First-principles data

When MnGe4Te5 in I4 is calculated with GGA-PBEsol (remark: not the ground state), the isotropic shear modulus μ (Hill approximation) is 32.91 GPa, the Hill Young's modulus E_H is 81.06 GPa, the elastic stiffness coefficient c11 is 137.1 GPa, the elastic stiffness coefficient c12 is 25.83 GPa, the elastic stiffness coefficient c13 is 2.60 GPa and the elastic stiffness coefficient c33 is 120.5 GPa.
We ran r²SCAN on VPd9Al2 in P4/mmm and found that its largest spin magnetic moment in an atom-centered sphere is 1.33 Bohr magnetons.
When chalcopyrite AgInTe2 (for T = 300 K) is calculated with r2SCAN+rVV10, the third- to second-order force ratio F_3/F_2 in percent at classical thermal displacements is 24, the percentage of the inverse lifetime of heat-carrying phonons due to four-phonon collisions is 35 and the coherences' conductivity κ_C as a percentage of total lattice thermal conductivity is 6.
We ran r²SCAN on Sc2Re in P-3 (remark: the magnetic order is undecided) and found that its largest local moment is 0.45 Bohr magnetons, its saturation magnetisation μ_0M_s is 0.12 T, its magnitude of the spin polarisation of the Fermi-level density of states is 8 % and its lowest energy among non-FM spin configurations, referenced to FM is 0.0 meV per magnetic atom.
We ran r²SCAN on Ca3Al2Ge4 in C2/m and found that its elastic tensor component C46 is 1.3 GPa.
When Sc5Rh6Ga in Immm is calculated with r²SCAN, the optical absorption per unit volume of a small spherical particle in water between 400 and 700 nm is 20 μm²/μm³ and the optical absorption per unit volume of a small spherical particle in water between 700 and 1350 nm is 5.4 μm²/μm³.
We ran r2SCAN with HSE06 band edges on Ni at an interstitial site in C in Fd-3m (remark: further charges may be stable) and found that its PL peak position for radiative electron capture by the +1 charge state is 3.94 eV.
We ran r²SCAN on Sc2CoSi2 in C2/m and found that its mean Sc on-site force constant is 125 N/m, its mean Co on-site force constant is 160 N/m and its mean Si on-site force constant is 169 N/m.
We ran r²SCAN on Y4AuInO in Cmcm and found that its avg. Bader charge (Y) is 1.61 e, its avg. Bader charge (Au) is -2.60 e, its avg. Bader charge (In) is -2.28 e and its avg. Bader charge (O) is -1.55 e.
When ZrNi2Zn3 in P6/mmm is calculated with r²SCAN, the volume per atom is 14.0 Å³/atom.
We ran HSE06 on a (120) slab of ZnAlON in Pca21 (ZnAlON-terminated, with ZnAlON beneath, from the bulk band edges) and found that its surface electron affinity χ is 3.03 eV.
When TiFe2Co5 in I4/mmm is calculated with r²SCAN, the D(E_F) is 0.81 per eV per atom.
We ran r2SCAN+rVV10 on amorphous Al74Si18Y8 oxide (remark: a learned potential made the glass) and found that its electronic dielectric constant ε_el is 2.80 and its ε_static is 8.61.
We ran r2SCAN+U ΔSCF, scaled to measurement on NaBa4B3N6 in Im-3m and found that its predicted lowest Ce³⁺ 4f → 5d excitation energy is 2.66 eV.
We ran r²SCAN on RaCuTe2O7 in Ama2 and found that its modulus of the Cu atomic spin moment with SO coupling is 0.67 Bohr magnetons.
We ran r2SCAN+U on SrLaFeSnO6 in P21 and found that its largest local moment is 3.98 Bohr magnetons, its saturation magnetisation μ_0M_s is 0.00 T and its lowest energy among non-FM spin configurations, referenced to FM is -25 meV per magnetic atom.
When CsYTe4 in P4/nbm is calculated with HSE06, the calculated minimum direct band gap is 1.48 eV, the bandgap calculated with spin–orbit coupling (SOC) is 0.65 eV and the calculated minimum direct band gap with spin-orbit coupling is 1.42 eV.
We ran PET-OMat-S (machine-learned potential) on RhIr7 in Fm-3m and found that its isotropic shear modulus μ (Hill approximation) is 203.5 GPa, its Hill Young's modulus E_H is 504.7 GPa, its elastic stiffness coefficient c11 is 536.8 GPa, its elastic stiffness coefficient c12 is 216.7 GPa, its elastic stiffness coefficient c44 is 239.0 GPa and its Poisson's ratio ν_H in the Hill approximation is 0.240.
When Ni9GeIr4Te25 in P3 is calculated with r²SCAN, the incompressibility is 38 GPa.
When HfZrCoRh in F-43m is calculated with r2SCAN + spin-orbit coupling, the orbital moment per Hf atom (M ∥ a) is 0.002 Bohr magnetons, the orbital moment per Zr atom (M ∥ a) is -0.013 Bohr magnetons, the orbital moment per Co atom (M ∥ a) is 0.061 Bohr magnetons and the orbital moment per Rh atom (M ∥ a) is 0.023 Bohr magnetons.
We ran r²SCAN on Ca2La3Sb3O14 in R-3m and found that its DOS effective mass m_d* of the conduction band is 0.44 m_0, its effective density of states for electrons at T = 300 K is 7.4e+18 cm^-3, its gap to the next-higher conduction band is 2.25 eV, its effective mass of a hole (m*_h) is 3.7 m_0, its hole DOS effective mass is 6.7 m_0 and its valence-band effective DOS at 300 K is 4.4e+20 cm^-3.
We ran r²SCAN on MgRuIr6 in P4/mmm and found that its imaginary dielectric function ε_2 (interband only) at 0.5 eV is 113, its imaginary dielectric function ε_2 (interband only) at 0.75 eV is 73, its imaginary dielectric function ε_2 (interband only) at 1 eV is 85, its imaginary dielectric function ε_2 (interband only) at 1.25 eV is 79, its imaginary dielectric function ε_2 (interband only) at 1.5 eV is 71 and its imaginary dielectric function ε_2 (interband only) at 2 eV is 45.
When Fe4Co3Al in P4/mbm is calculated with r²SCAN, the formation energy per atom is -0.23 eV per atom.
We ran r2SCAN + spin-orbit coupling on Ba7H12I2 in P-6 and found that its SOC-induced valence-band spin splitting is 0.00 meV and its conduction-band spin splitting Δ_c is 3 meV.
We ran HSE06 + spin-orbit coupling on LaTiGe3 in P63/mmc and found that its σ/τ at zero doping and T = 300 K is 170 ×10¹⁸ per Ω m s, its σ/τ at zero doping and T = 600 K is 180 ×10¹⁸ per Ω m s and its σ/τ at zero doping and T = 900 K is 180 ×10¹⁸ per Ω m s.
We ran DD-RSH-CAM on LiAgAl2Se4 in I-42m (+3.6% shear strain between [110] and [001]) and found that its calculated min. direct gap is 3.145 eV.
We ran r²SCAN on Sr2Ag2Sn in P4/mbm and found that its electric field gradient (EFG) V_zz at tin nuclei is 3.30 ×10²¹ V/m² and its asymmetry parameter of the electric field gradient at Sn is 0.00.
When the (110) surface of MoPt2Cu in P4/mmm (3.9 Å film) is calculated with r²SCAN, the surface formation energy is 2.34 J/m2.
When hexagonal Gd2O2S is calculated with r²SCAN, the shear modulus is 65.7 GPa, the Young's modulus E is 167 GPa, the Poisson's ratio ν is 0.27, the mass per unit volume is 7.33 g/cm³, the B is 121 GPa and the elastic anisotropy index Aᵁ is 0.10. As measured, Gd2O2S (P-3m1) has a density of 7.3 g/cm³ (Tb-activated phosphor).
We ran r2SCAN+D3(BJ) on C5H8F4N2O in C2/c ((001) plane strained biaxially by +1.5%, remaining dimensions unchanged) (remark: doubtful) and found that its electron effective mass is 2.71 m_0.
We ran r²SCAN on B migration by the vacancy mechanism in In2O3 in Ia-3 (bixbyite, on In's site, paired with a vacancy of In, charge -3) and found that its migration barrier for 3D diffusion is 2.27 eV and its highest saddle-point energy for solute jumps is 2.06 eV.
We ran GGA-PBEsol on TaPt2 in Immm (remark: without LO-TO splitting) and found that its ω_max(Γ) is 173 cm^-1.